Simulation summary

crystal	space group	system	theory	result
LuSF	R-3m, rhombohedral	(11-20) slab, 5.8 Å film	DFT-HSE06	surface ionization potential 5.71 eV
La3MoN5	I4/mcm	(112) surface, ending in half a plane of La4N2 over 2 N, from the bulk band edges	DFT-r2SCAN	surface electron affinity χ 1.19 eV